Calculated properties

At the HSE level, Ba2Mg3Ga (space group R-3m) shows a cell volume (hexagonal axes) of 565.9 Å³ and a number of atoms in the cell of 18.
At the r²SCAN level, ZnBe3O4 (space group I-42m) shows a unit cell volume (Z = 2) of 126.7 Å³.